DFT results

hybrid DFT (HSE06) predicts that interstitial hydrogen at the interface between C49-TiSi2(021) and Si(110) (areal density 1.19 × 10¹⁴ cm⁻²) (remark: the contact is strongly strained; an idealized interface; the same calculation in r2SCAN failed its lab check) has an energy of an interstitial in bulk Si relative to the main interface site of 1.81 eV, an energy at an interstitial site in the interface with respect to the main interfacial site of -0.04 eV and an interstitial impurity energy in bulk C49-TiSi2 relative to the main interface site of 1.03 eV.
hybrid DFT (HSE06) gives type-A NiSi2(111)/Si(111) interface with P substituted for Si (areal density 1.95 × 10¹⁴ cm⁻²) (remark: a lone dopant may differ; an idealized interface; the same calculation in r2SCAN failed its lab check) a site energy w.r.t. the main interface site (substitutional, bulk-like Si) of 0.56 eV, an energy difference ΔE (substitutional site in the 3rd Si atomic plane minus main interfacial site) of 0.33 eV, an energy at the substitutional site in the second Si atomic layer relative to the main interface site of 0.04 eV, a substitutional impurity energy in the first atomic plane of silicon, referenced to the principal interfacial site of 0.00 eV and a substitutional impurity energy on the silicon site in the bulk region of NiSi2, referenced to the principal interface site of 0.78 eV.
hybrid DFT (HSE06) predicts that Ti in place of W at the interface of WSi2(110) on Si(001) (1.12×10¹⁴ per cm²) (remark: another sort of site lies lower; an idealized interface; the same calculation in r2SCAN failed its lab check) has an energy at an interstitial site in the interface with respect to the main interfacial site of -0.43 eV, a dopant energy on the W lattice site in the second WSi2 atomic layer from the interface, relative to the primary interface site of 0.00 eV and a substitutional impurity energy on the tungsten site in the bulk region of WSi2, referenced to the principal interface site of 0.25 eV.